First-principles data

Hg2InAlCl4 [Cm] by r2SCAN+rVV10 shifted to the HSE06 gap → refractive index at long wavelengths 2.62, electronic permittivity 6.84, refractive index at 589 nm 2.35, birefringence at long wavelengths 0.997, birefringence at 589 nm 0.595, onset of direct absorption at 1 per μm 1.15 eV